Simulation summary

monoclinic PtGeS3 (C2/m, monoclinic), CB electrons
functional: r2SCAN with spin–orbit coupling
max. power factor/τ (T = 300 K): 10 ×10¹⁰ W/(m K² s)

triclinic Bi4MgO8 (P-1, triclinic), CB electrons
functional: r2SCAN with spin–orbit coupling
remark: The undoped crystal's own electrons and holes change the coefficient by 10 μV/K or more up to 10¹⁸ per cm³ at 900 K, and the second set's often at heavier doping and lower temperature too. Those values hang on the gap, and on giving electrons and holes the same relaxation time. r2SCAN usually makes a gap too narrow. HSE06 gives these bands a gap of 1.68 eV
max. power factor/τ (T = 300 K): 8.8 ×10¹⁰ W/(m K² s)
max. power factor/τ (T = 600 K): 20 ×10¹⁰ W/(m K² s)
max. power factor/τ (T = 900 K): 28 ×10¹⁰ W/(m K² s)

monoclinic zinc molybdate, CB electrons
functional: r2SCAN with spin–orbit coupling
max. power factor/τ (T = 300 K): 4.8 ×10¹⁰ W/(m K² s)
max. power factor/τ (T = 600 K): 14 ×10¹⁰ W/(m K² s)
max. power factor/τ (T = 900 K): 22 ×10¹⁰ W/(m K² s)

2H-CuScO2 (P63/mmc), electrons
functional: HSE06 with spin–orbit coupling
max. power factor/τ (T = 600 K): 42 ×10¹⁰ W/(m K² s)
max. power factor/τ (T = 900 K): 72 ×10¹⁰ W/(m K² s)

monoclinic Nd2O2(O2) (C2/m, monoclinic), CB electrons
functional: r2SCAN with spin–orbit coupling
maximum power factor per unit relaxation time (PF/τ) for Seebeck magnitudes ≥ 100 μV/K at 300 K: 14 ×10¹⁰ W/(m K² s)

orthorhombic CaB5O7F3 (Cmc2_1, orthorhombic), free holes
functional: r2SCAN with spin–orbit coupling
max. power factor/τ (T = 300 K): 10 ×10¹⁰ W/(m K² s)
max. power factor/τ (T = 600 K): 17 ×10¹⁰ W/(m K² s)
max. power factor/τ (T = 900 K): 18 ×10¹⁰ W/(m K² s)

CH3NH3AsO2·H2O (P21), holes
functional: HSE06 with spin–orbit coupling
max. power factor/τ (T = 300 K): 5.4 ×10¹⁰ W/(m K² s)
max. power factor/τ (T = 600 K): 9.5 ×10¹⁰ W/(m K² s)
max. power factor/τ (T = 900 K): 12 ×10¹⁰ W/(m K² s)

GaSiTe (R-3m), electrons
functional: HSE06 with spin–orbit coupling
max. power factor/τ (T = 300 K): 14 ×10¹⁰ W/(m K² s)
max. power factor/τ (T = 600 K): 44 ×10¹⁰ W/(m K² s)
max. power factor/τ (T = 900 K): 86 ×10¹⁰ W/(m K² s)

anatase hafnium dioxide (I4_1/amd, tetragonal), free holes
functional: r2SCAN with spin–orbit coupling
max. power factor/τ (T = 300 K): 37 ×10¹⁰ W/(m K² s)
max. power factor/τ (T = 600 K): 67 ×10¹⁰ W/(m K² s)
max. power factor/τ (T = 900 K): 73 ×10¹⁰ W/(m K² s)

orthorhombic TiSnS3 (Pnma, orthorhombic), free holes
functional: HSE06 with spin–orbit coupling
max. power factor/τ (T = 300 K): 5.5 ×10¹⁰ W/(m K² s)
max. power factor/τ (T = 600 K): 12 ×10¹⁰ W/(m K² s)
max. power factor/τ (T = 900 K): 18 ×10¹⁰ W/(m K² s)

cubic Li10B14O25Cl2 (F23, cubic), CB electrons
functional: HSE06 with spin–orbit coupling
max. power factor/τ (T = 300 K): 3.6 ×10¹⁰ W/(m K² s)
max. power factor/τ (T = 600 K): 5.1 ×10¹⁰ W/(m K² s)
max. power factor/τ (T = 900 K): 4.5 ×10¹⁰ W/(m K² s)

monoclinic LaNb7O12 (P2_1/c, monoclinic), free holes
functional: r2SCAN with spin–orbit coupling
remark: The undoped crystal's own electrons and holes change the coefficient by 10 μV/K or more up to 10¹⁹ per cm³ at 600 K and up to 10²⁰ at 900 K, and the second set's often at heavier doping and lower temperature too. Those values hang on the gap, and on giving electrons and holes the same relaxation time. r2SCAN usually makes a gap too narrow. In the DFT code and without spin-orbit coupling, HSE06 gives these bands a gap of 1.21 eV
max. power factor/τ (T = 300 K): 4.5 ×10¹⁰ W/(m K² s)
max. power factor/τ (T = 600 K): 5.8 ×10¹⁰ W/(m K² s)
max. power factor/τ (T = 900 K): 5.8 ×10¹⁰ W/(m K² s)

trigonal SnB2O3F2 (P31m, trigonal), CB electrons
functional: HSE06 with spin–orbit coupling
max. power factor/τ (T = 300 K): 13 ×10¹⁰ W/(m K² s)
max. power factor/τ (T = 600 K): 33 ×10¹⁰ W/(m K² s)
max. power factor/τ (T = 900 K): 46 ×10¹⁰ W/(m K² s)

monoclinic Ag3HfF7 (Cm, monoclinic), free holes
functional: r2SCAN with spin–orbit coupling
remark: The holes are so heavy that they may hop rather than move in bands, which the calculation assumes
max. power factor/τ (T = 300 K): 7.3 ×10¹⁰ W/(m K² s)
max. power factor/τ (T = 600 K): 6.1 ×10¹⁰ W/(m K² s)
max. power factor/τ (T = 900 K): 5.1 ×10¹⁰ W/(m K² s)

monoclinic ordered Cd0.5Zn0.5Te0.5Se0.5 (Cc, monoclinic), free holes
functional: r2SCAN with spin–orbit coupling
max. power factor/τ (T = 300 K): 5.7 ×10¹⁰ W/(m K² s)
max. power factor/τ (T = 600 K): 18 ×10¹⁰ W/(m K² s)
max. power factor/τ (T = 900 K): 34 ×10¹⁰ W/(m K² s)

cubic LiZnSb (lithium zinc antimonide) (F-43m, cubic), free holes
functional: HSE06 with spin–orbit coupling
max. power factor/τ (T = 300 K): 4.4 ×10¹⁰ W/(m K² s)
max. power factor/τ (T = 600 K): 15 ×10¹⁰ W/(m K² s)
max. power factor/τ (T = 900 K): 32 ×10¹⁰ W/(m K² s)

orthorhombic MgScRhO4 (Imma, orthorhombic), CB electrons
functional: r2SCAN with spin–orbit coupling
maximum power factor per unit relaxation time (PF/τ) for Seebeck magnitudes ≥ 100 μV/K at 300 K: 9.7 ×10¹⁰ W/(m K² s)

tetragonal ordered CaSe0.25S0.75 (P4/mmm, tetragonal), free holes
functional: r2SCAN with spin–orbit coupling
max. power factor/τ (T = 300 K): 5.5 ×10¹⁰ W/(m K² s)
max. power factor/τ (T = 600 K): 15 ×10¹⁰ W/(m K² s)
max. power factor/τ (T = 900 K): 29 ×10¹⁰ W/(m K² s)

triclinic ZnGaAlTe2Se2 (P1, triclinic), free holes
functional: r2SCAN with spin–orbit coupling
maximum power factor per unit relaxation time (PF/τ) for Seebeck magnitudes ≥ 100 μV/K at 300 K: 5.6 ×10¹⁰ W/(m K² s)
maximum power factor per unit relaxation time (PF/τ) for Seebeck magnitudes ≥ 100 μV/K at 600 K: 24 ×10¹⁰ W/(m K² s)

Ba2MgSi2O7 (C2/c), holes
functional: r2SCAN with spin–orbit coupling
max. power factor/τ (T = 300 K): 7.6 ×10¹⁰ W/(m K² s)
max. power factor/τ (T = 600 K): 11 ×10¹⁰ W/(m K² s)
max. power factor/τ (T = 900 K): 11 ×10¹⁰ W/(m K² s)

monoclinic ordered GeSe0.2S0.8 (C2/m, monoclinic), free holes
functional: r2SCAN with spin–orbit coupling
remark: The undoped crystal's own electrons and holes change the coefficient by 10 μV/K or more up to 10¹⁸ per cm³ at 300 K, up to 10¹⁹ at 600 K and up to 10¹⁹ at 900 K, and the second set's often at heavier doping and lower temperature too. Those values hang on the gap, and on giving electrons and holes the same relaxation time. r2SCAN usually makes a gap too narrow. HSE06 gives these bands a gap of 0.14 eV
maximum power factor per unit relaxation time (PF/τ) for Seebeck magnitudes ≥ 100 μV/K at 300 K: 3.1 ×10¹⁰ W/(m K² s)
maximum power factor per unit relaxation time (PF/τ) for Seebeck magnitudes ≥ 100 μV/K at 600 K: 11 ×10¹⁰ W/(m K² s)

Sr4SnO6 (R-3c), electrons
functional: r2SCAN with spin–orbit coupling
max. power factor/τ (T = 300 K): 2.5 ×10¹⁰ W/(m K² s)
max. power factor/τ (T = 600 K): 6.9 ×10¹⁰ W/(m K² s)
max. power factor/τ (T = 900 K): 12 ×10¹⁰ W/(m K² s)

orthorhombic NbFeP (Pnma, orthorhombic), CB electrons
functional: r2SCAN with spin–orbit coupling
remark: The undoped crystal's own electrons and holes change the coefficient by 10 μV/K or more up to 10²¹ per cm³ at 300 K, up to 10²¹ at 600 K and up to 10²¹ at 900 K, and the second set's often at heavier doping and lower temperature too. Those values, of which some even have their sign reversed, hang on the overlap, and on giving electrons and holes the same relaxation time. r2SCAN can close a real gap
max. power factor/τ (T = 300 K): 0.10 ×10¹⁰ W/(m K² s)
max. power factor/τ (T = 600 K): 0.082 ×10¹⁰ W/(m K² s)
max. power factor/τ (T = 900 K): 0.028 ×10¹⁰ W/(m K² s)

BeSe (P42/mnm), holes
functional: r2SCAN with spin–orbit coupling
max. power factor/τ (T = 300 K): 6.3 ×10¹⁰ W/(m K² s)
max. power factor/τ (T = 600 K): 22 ×10¹⁰ W/(m K² s)
max. power factor/τ (T = 900 K): 45 ×10¹⁰ W/(m K² s)